YNi5 (P6/mmm) by DFT-r2SCAN => field gradient Vzz (Y) 6.86 ×10²¹ V/m², field gradient's asymmetry (Y) 0.00
Fe2NiIr (No. 47) by DFT-r2SCAN => field gradient Vzz (Fe) -0.97 ×10²¹ V/m², field gradient Vzz (Ni) -5.44 ×10²¹ V/m², field gradient's asymmetry (Ni) 0.69, quadrupole coupling size (Ni) 21.3 MHz, highest NQR line (Ni) 11.5 MHz
Ni2PtAl3 (No. 123) by DFT-r2SCAN => field gradient Vzz (Ni) -0.22 ×10²¹ V/m², field gradient's asymmetry (Ni) 0.00, quadrupole coupling size (Ni) 0.857 MHz, highest NQR line (Ni) 0.428 MHz
Ti2Ni5Rh (No. 55) by DFT-r2SCAN => field gradient Vzz (Ti) 0.28 ×10²¹ V/m², field gradient's asymmetry (Ti) 0.18, quadrupole coupling size (Ti) 1.66 MHz, highest NQR line (Ti) 0.354 MHz, field gradient Vzz (Rh) -8.54 ×10²¹ V/m², field gradient's asymmetry (Rh) 0.12
NaDyNiWO6 (No. 4) by r²SCAN+U => field gradient Vzz (Na) -0.72 ×10²¹ V/m², field gradient's asymmetry (Na) 0.73, quadrupole coupling size (Na) 1.80 MHz, highest NQR line (Na) 0.978 MHz, field gradient Vzz (Ni) -1.05 ×10²¹ V/m², field gradient's asymmetry (Ni) 0.62
TlPmGeS4 (No. 11) by r²SCAN+rVV10 => field gradient Vzz (Tl) 5.75 ×10²¹ V/m², field gradient's asymmetry (Tl) 0.09, field gradient Vzz (Ge) -2.97 ×10²¹ V/m², field gradient's asymmetry (Ge) 0.15, quadrupole coupling size (Ge) 14.1 MHz, highest NQR line (Ge) 2.34 MHz
La2Ni3Ge5 (No. 72) by DFT-r2SCAN => field gradient Vzz (La) 2.45 ×10²¹ V/m², field gradient's asymmetry (La) 0.71, quadrupole coupling size (La) 12.2 MHz, highest NQR line (La) 2.47 MHz
Cs7Au4At (No. 8) by DFT-r2SCAN => field gradient Vzz (At) -6.72 ×10²¹ V/m², field gradient's asymmetry (At) 0.49